{"compound": "Ga10PN5As4", "space_group": "Pm", "method": "PBE", "cell volume V (20 atoms) [Å³]": 341.9}